[PBEsol] AlAu₂Sr [R3̄m]: lowest optical phonon at the zone centre (negative if imaginary) = 81.07 cm⁻¹, resistivity from phonons at 300 K (in the basal plane) = 8.879 μΩ cm, resistivity from phonons at 300 K (along c) = 50.76 μΩ cm, electron-phonon coupling constant λ = 0.402, electrons' mean free path at 300 K = 10.35 nm
[SCAN+rVV10] RuFrF₆ [R3̄] (remark: doubtful): mean electron mass = 4.61 electron masses
[r2SCAN+rVV10] BiIn [P6̄m2]: net moment = 0.0 μB per atom
[r2SCAN] Al₂Ag₂SeS₃ [C2]: electronic permittivity = 5.47, ionic permittivity = 2.41, refractive index = 2.34, birefringence = 0.085, reflectance below the gap = 0.161, electronic polarisability = 25.2 Å³ per formula unit